Computed values

Calculations on CoAsS [Pmn21, No. 31] with r²SCAN yield a total moment μ_tot of 0.00 μB per formula unit.

Calculations on Li4SrCa3Al4N8 [P1] with r²SCAN yield a magnetic moment of 0.00 μB/formula unit.

Calculations on VO2F [C2/m, No. 12] with r2SCAN+U+rVV10 yield a magnetic moment per formula unit of 0.00 μB.

Calculations on K3Ce3PuO8 [R-3m, No. 166] with r2SCAN+U yield a total moment μ_tot of 0.00 μB per formula unit.

With r2SCAN+rVV10, we obtain for Sn2SiS4 [C2/c, No. 15] a net magnetic moment of 0.00 μB per formula unit.

Calculations on Fr3SbTe4 [I-43m, No. 217] with r2SCAN+rVV10 yield a total magnetic moment per formula unit of 0.00 μB.

With r²SCAN, we obtain for Mn6Ga5 [C2/m, No. 12] a total magnetic moment of 6.21 μB/formula unit.

Calculations on B6As [R-3m] with r²SCAN yield a total magnetic moment of 0.00 μB/formula unit.

With r²SCAN, we obtain for Pr7P5Te [Cmcm, No. 63] (remark: 4f moments left out; the magnetic order is undecided) a total moment μ_tot of 0.70 μB per formula unit.

With GGA-PBE, we obtain for WCrSiN [Pmm2, No. 25] a magnetic moment of 0.32 μB per formula unit.

With r²SCAN, we obtain for RbMgBO3 [P213] a total magnetic moment of 0.00 μB per formula unit.

Calculations on hexagonal Sm2O3 [P-3m1, No. 164] with GGA-PBEsol (remark: other calculations of this phase find no net moment) yield a net magnetic moment of 10.0 μB per formula unit.

Calculations on Ti3Rh3As2Te [Imm2, No. 44] with r²SCAN yield a total magnetic moment per formula unit of 1.00 μB.

Calculations on Fe3As [P63/mmc, No. 194] with GGA-PBEsol yield a net moment of 5.92 μB/formula unit.

Calculations on TiIrPtFe [Pmmm, No. 47] with GGA-PBEsol (remark: another spin order may be lower) yield a total magnetic moment per formula unit of 1.92 μB.

With r2SCAN+U, we obtain for TlPb2NpCl8 [P2/m, No. 10] a magnetic moment of 4.00 μB per formula unit.